{"formula": "In2Al2PAs3", "sg": "C2/m", "xc": "PET-OMat-S (machine-learned potential)", "volume of the unit cell [Å³]": 328.5, "number of formula units Z": 2, "volume per atom [Å³]": 20.53}
{"formula": "Al2ZnV", "sg": "P4/mmm", "xc": "r2SCAN meta-GGA", "volume of the unit cell [Å³]": 57.72, "number of atoms in the cell": 4, "volume per atom [Å³]": 14.43}
{"formula": "SnNiTl2Te4", "sg": "I-42m", "xc": "MACE-MPA-0 (machine-learned potential)", "volume of the unit cell (Z = 2) [Å³]": 516.7}
{"formula": "Zr4N3O", "sg": "Cmmm", "xc": "SOGGA", "volume of the unit cell (16 atoms) [Å³]": 187.8}
{"formula": "Nb6Co", "sg": "I4/mmm", "xc": "SevenNet-l3i5 (machine-learned potential)", "volume of the unit cell (14 atoms) [Å³]": 240.9}
{"formula": "CuMnLaGe2", "sg": "I-4m2", "xc": "DFT (PBE)", "volume of the unit cell (Z = 2) [Å³]": 189.4}
{"formula": "AlInSTe", "sg": "C2", "xc": "DFT (PBEsol)", "volume of the unit cell [Å³]": 432.3, "number of formula units Z": 4}
{"formula": "Ni11Zn2O13", "sg": "Immm", "xc": "r2SCAN+U", "volume of the unit cell (52 atoms) [Å³]": 480.5}
{"formula": "NiFe2Si", "sg": "Imm2", "xc": "r2SCAN meta-GGA", "volume of the unit cell (8 atoms) [Å³]": 88.93, "volume per atom [Å³]": 11.12}
{"formula": "SnCa2S4", "sg": "Ama2", "xc": "DFT (PBE)", "volume of the unit cell (28 atoms) [Å³]": 701.0, "volume per atom [Å³]": 25.04}
{"formula": "Li2Se2", "sg": "P-1", "xc": "r2SCAN meta-GGA", "volume of the unit cell [Å³]": 84.44, "number of atoms in the cell": 4}
{"formula": "α-MoCl3", "sg": "C2/m", "xc": "HSE06+D3", "volume of the unit cell (16 atoms) [Å³]": 366.7}
{"formula": "Na22Sb7S31", "sg": "P2", "xc": "r2SCAN meta-GGA", "volume of the unit cell (Z = 1) [Å³]": 1480}
{"formula": "AlIn3NSb3", "sg": "Pmm2", "xc": "DFT (PBE)", "volume of the unit cell [Å³]": 230.1, "number of atoms in the cell": 8}
{"formula": "Li4OBrI", "sg": "I4mm", "xc": "DFT (PBEsol)", "volume of the unit cell (14 atoms) [Å³]": 230.0}
{"formula": "Zn3Mg2S3Se2", "sg": "R3m", "xc": "HISS+SOC", "volume of the unit cell (hexagonal axes) [Å³]": 659.7, "number of formula units Z": 3, "volume per atom [Å³]": 21.99}
{"formula": "MnIrCoAl", "sg": "P4/nmm", "xc": "DFT (PBEsol)", "volume of the unit cell [Å³]": 99.89, "number of formula units Z": 2}
{"formula": "TiZr7Ba8O24", "sg": "Pm-3m", "xc": "r2SCAN0", "volume of the unit cell [Å³]": 574.8, "number of formula units Z": 1}
{"formula": "ordered Zr0.5Ti0.5O2", "sg": "P2/c", "xc": "rigid-ion Morse (force field)", "volume of the unit cell (12 atoms) [Å³]": 154.1, "volume per atom [Å³]": 12.84}
{"formula": "InAg2AsS4", "sg": "Aem2", "xc": "PET-MAD-S 1.6 (machine-learned potential)", "volume of the unit cell [Å³]": 771.5, "number of formula units Z": 4}
{"formula": "Zn3Cd3TeS3Se2", "sg": "Cm", "xc": "Stillinger-Weber (force field)", "volume of the unit cell (Z = 2) [Å³]": 592.9}
{"formula": "Fr9Mn2O2F9", "sg": "I4/mmm", "xc": "r2SCAN+U", "volume of the unit cell (Z = 2) [Å³]": 1117}
{"formula": "Nb2VN3", "sg": "P-6m2", "xc": "DFT (PBE)", "volume of the unit cell [Å³]": 61.32, "number of formula units Z": 1}
{"formula": "BaNaH3", "sg": "R-3c", "xc": "DFT (PBE)", "volume of the unit cell (hexagonal axes, Z = 6) [Å³]": 483.3, "volume per atom [Å³]": 16.11}
{"formula": "Ag4Au", "sg": "R-3m", "xc": "PW91", "volume of the unit cell (hexagonal axes, 15 atoms) [Å³]": 266.8}
{"formula": "CdCl2-type CoCl2", "xc": "PBE0", "volume of the unit cell (hexagonal axes, Z = 3) [Å³]": 219.9, "volume per atom [Å³]": 24.43}
{"formula": "Eu4HgSnS6", "sg": "P-3m1", "xc": "PET-OMat-S (machine-learned potential)", "volume of the unit cell [Å³]": 304.7, "number of atoms in the cell": 12}
{"formula": "FeCoCs2S4", "sg": "Fddd", "xc": "r2SCAN+rVV10", "volume of the unit cell [Å³]": 1811, "number of atoms in the cell": 64}
{"formula": "NaK2Br3", "sg": "Immm", "xc": "DFT (PBEsol)", "volume of the unit cell [Å³]": 385.0, "number of formula units Z": 2}
{"formula": "spinel Al2CdSe4", "xc": "r2SCAN meta-GGA", "volume of the unit cell [Å³]": 1283, "number of atoms in the cell": 56}
{"formula": "ordered Rb0.5Li0.5Sn", "sg": "C2/c", "xc": "r2SCAN+rVV10", "volume of the unit cell [Å³]": 1068, "number of atoms in the cell": 32}
{"formula": "stishovite (SiO2)", "sg": "P42/mnm", "xc": "DFT (PBEsol)", "volume of the unit cell [Å³]": 47.20, "number of formula units Z": 2, "volume per atom [Å³]": 7.867}